Computed values

According to GGA-PBEsol, B-type CoSi2/Si (3/3 Ge in plane 1, doping 3 × 10²⁰ cm⁻³) has a work of separation of 2.69 J/m².
At the GGA-PBEsol level, Ir on BO2-terminated BaZrO3 under −1.5% strain with Ti in the oxide surface region shows a work of separation of 3.36 J/m².
At the GGA-PBE level, the HKMG stack (TiN gate, 2.3 nm HfO2 HK, 0.5 nm SiO2 IL, O plane containing 3 N) shows a work of separation of 6.93 J/m².